At the rVV10 level, a sheet of BAs in Fmm2, orthorhombic (layer count 3) shows a cleavage energy E_cl of 0.3 J/m^2.

According to r2SCAN+rVV10, Sr₂CrRuO₆ in R3̄, rhombohedral has a computed smallest valence-to-conduction band separation at the same k-point of 0.88 eV.

According to r2SCAN, NaAuGe in Imm2, orthorhombic has a density of 8.05 g/cc, a ΔE vs. competing phases of -45 meV atom⁻¹, a cohesive energy of 3.12 eV/atom and a Fermi-level density of states of 0.26 per eV per atom.

At the PBEsol level, rock-salt BaSe in Fm3̄m, cubic shows a K_0 of 40 GPa. In the lab, it shows a bulk modulus of 36 GPa (NaCl type, mean cation polyhedral modulus, equals crystal's by symmetry).

At the PBE level, ordered Sn₀.₂₅Si₀.₇₅C in Amm2, orthorhombic (+1.6% strain applied along the [100] axis) shows a computed energy gap of 1.0 eV.

At the r2SCAN level, Hf₆NiSb₂ in P6̄2m, hexagonal shows a density of 12.37 g/cc, a cohesive energy of 5.87 eV/atom and a Fermi-level density of states of 0.55 per eV per atom.

At the r2SCAN level, RbSbO₂ in C2/c, monoclinic shows a largest principal effective mass of holes of 16.59 m₀, a vertical energy spacing from the valence band edge to the next band below of 1.21 eV, a smallest splitting between the lowest and next conduction bands near the conduction band minimum of 1.45 eV and a minimum splitting between the top two valence bands near the VBM of 0.96 eV.

According to HSE06, rutile GeO2 in P42/mnm has a computed energy gap of 3.5 eV. As measured, it has a band gap of 4.68 eV (rutile).

At the r2SCAN level, hcp Lu (+2% strain applied along the [0001] axis) shows a ρ(300 K) of 60 μΩ-cm. Experimentally, unstrained Lu (hcp, P63/mmc) has a resistivity of 58.2 μΩ cm (298 K).

At the LDA level, a sheet of PbSeO₃ in P2₁/m, monoclinic (1 monolayer) shows a cleavage energy E_cl of 0.9 J/m^2.

According to r2SCAN, Ti₃Fe₂Sb₂ in R3m, rhombohedral has a V/N of 16 Å^3/atom.

At the r2SCAN level, Pb₂HgCl₆ in C2/m, monoclinic (spin-unpolarized) shows a V/N of 28 Å^3/atom.